DFT results

Calculations on AlPt4Y (P6_3mc) with r²SCAN yield a volume of 17 Å³ per atom.